Computed values

Formula  Symmetry  Theory  Result  expt.
Mg2ScPaS6  No. 146  DFT (r2SCAN)  energy above hull (E_hull) 49 meV per atom; cohesion energy 4.95 eV per atom; D_calc 3.90 g/cc; energy of formation including the spin-orbit interaction -1.801 eV per atom  -
BaFe2S3  No. 6  DFT (r2SCAN)  energy above hull (E_hull) 0.0 meV per atom; cohesion energy 4.61 eV per atom; D_calc 4.25 g/cc  -
Rb2NiSb2  No. 63  r2SCAN+rVV10  energy above hull (E_hull) 33 meV per atom; cohesion energy 2.85 eV per atom; D_calc 4.73 g/cc; energy of formation including the spin-orbit interaction -0.423 eV per atom  -
Mn2Am3Sb3O14  No. 166  r2SCAN+U  energy above hull (E_hull) 0.0 meV per atom; D_calc 8.34 g/cc; energy of formation including the spin-orbit interaction -2.433 eV per atom  -
Y3Ga5O12  Ia-3d  DFT (r2SCAN)  energy above hull (E_hull) 0.0 meV per atom; cohesion energy 5.85 eV per atom; D_calc 5.79 g/cc  density 5.79 g/cm³ (single crystal)
LuFeO3  No. 185  r2SCAN+U  energy above hull (E_hull) 0.0 meV per atom; D_calc 7.69 g/cc  LuFeO3 (Pnma): density 8.46 g/cm³ (single crystal, X-ray density, X-ray diffraction)
monoclinic Bi5O7I  -  r2SCAN+rVV10  energy above hull (E_hull) 12 meV per atom; cohesion energy 3.93 eV per atom; D_calc 8.76 g/cc; energy of formation including the spin-orbit interaction -1.141 eV per atom  -
barium stannate (BaSnO3)  No. 15  DFT (r2SCAN)  energy above hull (E_hull) 136 meV per atom; cohesion energy 5.09 eV per atom; D_calc 6.06 g/cc; energy of formation including the spin-orbit interaction -2.323 eV per atom  BaSnO3 (cubic, Pm-3m): density 7.24 g/cm³ (298 K)
P  Pm  r2SCAN+rVV10  energy above hull (E_hull) 98 meV per atom; cohesion energy 3.45 eV per atom; D_calc 2.08 g/cc  P (P4 molecular solid): density 1.82 g/cm³ (298 K); P (phase not stated): cohesive energy 3.43 eV per atom (0 K)
Ag6Mo10O33  P-1  DFT (r2SCAN)  energy above hull (E_hull) 15 meV per atom; cohesion energy 5.15 eV per atom; D_calc 5.44 g/cc  density 5.26 g/cm³ (single crystal, X-ray density)
Cs2TiPo3  No. 63  r2SCAN+rVV10  energy above hull (E_hull) 0.0 meV per atom; cohesion energy 3.21 eV per atom; D_calc 5.88 g/cc; energy of formation including the spin-orbit interaction -0.830 eV per atom  -
Al3BC3  P63/mmc  DFT (r2SCAN)  energy above hull (E_hull) 6 meV per atom; cohesion energy 5.90 eV per atom; D_calc 2.67 g/cc  Al3BC3 (phase not stated): density 2.58 g/cm³ (ceramic)